[MACE-MPA-0 (machine-learned potential)] intermetallic Ru2IrCo (space group I4/mmm, No. 139): cell volume V (8 atoms) = 106.8 Å³, volume per atom = 13.34 Å³
[r2SCAN+rVV10] europous sulfate (EuSO4) (space group Cmcm, No. 63): cell volume V (24 atoms) = 340.1 Å³
[DFT (PBEsol)] In7PAs6 (space group R3, No. 146): cell volume V (hexagonal axes, Z = 3) = 1167 Å³
[DFT-LDA] lanthanum bismuth selenide LaBi3Se4 (space group Pm-3m, No. 221): cell volume V = 222.6 Å³, number of formula units Z = 1
[DFT (PBEsol)] TlScCl2F4 (space group C2/m): cell volume V (16 atoms) = 293.3 Å³
[DFT (PBE)] scandium gold nickel oxide ScAu2NiO4 (space group P-3m1, No. 164) (remark: not the ground state): cell volume V = 103.9 Å³, number of formula units Z = 1
[r2SCAN+rVV10] intermetallic Sc5Cu4Ag (space group P4/mmm, No. 123): cell volume V (Z = 1) = 173.3 Å³
[DFT (PBEsol)] lead hafnium titanium oxide Pb3HfTi2O9 (space group Cmmm, No. 65): cell volume V (30 atoms) = 381.0 Å³, volume per atom = 12.70 Å³
[r2SCAN+U] cobalt palladium fluoride Co3PdF12 (space group P-1, No. 2): cell volume V (Z = 1) = 192.3 Å³
[DFT (PBEsol)] cobalt rhodium germanide CoRhGe (space group Cmcm, No. 63): cell volume V = 152.3 Å³, number of atoms in the cell = 12
[HSE06 hybrid DFT] RuAgGaAl (space group F-43m): cell volume V = 232.4 Å³, number of atoms in the cell = 16
[r2SCAN+rVV10] thallium manganese chromium oxide TlMn2CrO6 (space group Cmcm, No. 63): cell volume V (Z = 4) = 556.0 Å³